Within PBEsol, a (10-10) slab of Co1 Ir5 (#189) (12.1 Å film) (remark: not the ground state) is found to have an average nearest-neighbor distance of 2.570 Å, a film thickness (nucleus to nucleus) of 10.54 Å and a min. internuclear distance of 2.518 Å.
Within r²SCAN, Mn3 N2 Sc8 Sn1 (#38) (on the lattice of Sc8SnGe3N2) is found to have an average nearest-neighbor distance of 2.374 Å and an average distance from the Mn site to its 9 nearest neighbors of 2.995 Å.
A (010) slab of ordered GeS0.5Se0.25Te0.25 (#11) (9.8 Å film) was studied in PBEsol, where its average nearest-neighbor distance equals 2.475 Å, its film thickness (nucleus to nucleus) equals 8.160 Å and its min. internuclear distance equals 2.265 Å.
Within r²SCAN, Bi1 O1 P1 Pb4 (#107) (on the lattice of Ba4PBiO) is found to have an average nearest-neighbor distance of 2.599 Å and an average distance from the Pb site to the atoms in its nearest-neighbour shell of 2.563 Å.
Within PBEsol, the (100) surface of RhNi (I41/amd) (7.2 Å film) is found to have an average nearest-neighbor distance of 2.498 Å, a film thickness (nucleus to nucleus) of 5.278 Å and a min. internuclear distance of 2.488 Å.
Within r²SCAN, Mo3 Ta4 (#139) (+2% uniaxial strain along [100], other dimensions held) is found to have an average nearest-neighbor distance of 2.792 Å, a shortest center-to-vertex distance in the Mo coordination polyhedron of 2.779 Å and a longest Mo bond length in the first coordination shell of 2.822 Å.
TiNi6Ga (P4/mmm) (+3.6% shear strain between [100] and [001]) was studied in r²SCAN, where its average nearest-neighbor distance equals 2.455 Å, its shortest center-to-vertex distance in the Ti coordination polyhedron equals 2.473 Å and its longest Ti bond length in the first coordination shell equals 2.558 Å.
Al3 Ru1 Sn2 Y3 (#189) (on the lattice of Sc3RuAl3Sn2) was studied in r²SCAN, where its average nearest-neighbor distance equals 2.718 Å and its average distance from the Y site to its 11 nearest neighbors equals 3.120 Å.
WNi3 (P63/mmc) (+3.6% biaxial strain in the (11-20) plane, other dimensions held) was studied in r²SCAN, where its average nearest-neighbor distance equals 2.507 Å, its shortest center-to-vertex distance in the Ni coordination polyhedron equals 2.495 Å and its longest Ni bond length in the first coordination shell equals 2.669 Å.
B1 Ce1 Ir3 (#221) (-2.4% biaxial strain in the (001) plane, other dimensions held) was studied in PBEsol, where its average nearest-neighbor distance equals 2.241 Å, its shortest center-to-vertex distance in the B coordination polyhedron equals 2.060 Å and its longest B bond length in the first coordination shell equals 2.111 Å.
Within r²SCAN, a (001) slab of Co3 Nb1 Ti2 (#74) (17.6 Å film) is found to have an average nearest-neighbor distance of 2.486 Å, a film thickness (nucleus to nucleus) of 16.17 Å and a min. internuclear distance of 2.374 Å.
beta-O (#166) was studied in HSE06+D3, where its average nearest-neighbor distance equals 1.210 Å, its shortest center-to-vertex distance in the O coordination polyhedron equals 1.210 Å and its longest O bond length in the first coordination shell equals 1.210 Å.